First-principles data

Task: estimate the PET-OMAD-S (machine-learned potential) result for Br4 Cd1 Na2 (space group Cmmm, #65).
Answer: unit-cell volume 408.8 Å³ and number of formula units Z 2

Task: estimate the GGA-PBEsol result for VF3 (vanadium(III) fluoride) (space group R-3c, #167).
Answer: unit-cell volume (hexagonal axes, Z = 6) 301.4 Å³

Q: What does r²SCAN+U give for Mg1 Ni1 O6 Pu1 (space group C2/c, #15)?
A: The unit-cell volume is 406.4 Å³ and the number of atoms in the cell is 36.

Q: What does GGA-PBE give for Ni2ZrSn (space group Fm-3m)?
A: The unit-cell volume is 251.8 Å³ and the number of atoms in the cell is 16.